r2SCAN+rVV10 with the gap of HSE06, with independent particles predicts that tetragonal thallium indium ditelluride (I4/mcm) has a largest principal refractive index in the long-wavelength limit of 3.45 and an oscillator energy in the single-oscillator model of refractive index dispersion of 3.6 eV.